Computed values

Crystal	Symmetry	System	Functional	Lowest optical-branch frequency at the BZ center (negative for an imaginary mode) [cm⁻¹]
GaCo3C	Pm-3m	-	GGA-PBEsol	165.4
AlFe3	Fm-3m	+1% biaxial strain in the (001) plane	SevenNet-0 (machine-learned potential)	146.9